Calculated properties

| Compound | Space group | Functional | Result |
|---|---|---|---|
| Ca2TiNbO6 | P21/m | r2SCAN+U | second-order elastic constant C44 93.2 GPa; second-order elastic constant C55 97.1 GPa; second-order elastic constant C66 76.7 GPa; second-order elastic constant C15 3.3 GPa; second-order elastic constant C25 -3.1 GPa; second-order elastic constant C35 -3.3 GPa |
| BaAgZnIn2 | Imm2 | r2SCAN | second-order elastic constant C44 23.7 GPa; second-order elastic constant C55 21.2 GPa; second-order elastic constant C66 13.9 GPa |